- NaZnF3 in Pnma: HSE06+D3 magnetic moment per formula unit 0.00 μB